When triclinic FeSi₄P₄ [P1] is calculated with time-dependent r2SCAN, the energy of the dominant peak in the electron energy-loss spectrum from time-dependent DFT is 19.8 eV.